Calculated properties

Within r2SCAN+rVV10, Rb2PtAl2S5 (Imm2) is found to have a volume of the unit cell (Z = 2) of 498.4 Å³ and a volume per atom of 24.92 Å³. Within HSE06+D3, GeI3 (R-3, #148) is found to have a volume of the unit cell (hexagonal axes, 24 atoms) of 1119 Å³ and a volume per atom of 46.62 Å³.